DFT results

[r²SCAN] InGaF4 (space group C2/m): ΔE(VB1–VB2) = 1.41 eV
[HSE06 with spin–orbit coupling] hexagonal YMgGa (space group P-62m): intrinsic S_aa(300 K) = 4 μV K⁻¹, intrinsic S_aa(600 K) = 0 μV K⁻¹, intrinsic S_aa(900 K) = -12 μV K⁻¹, intrinsic Seebeck coefficient along the c axis at room temperature = -20 μV K⁻¹, intrinsic Seebeck coefficient along the c axis at 600 K = -37 μV K⁻¹, intrinsic Seebeck coefficient along the c axis at 900 K = -38 μV K⁻¹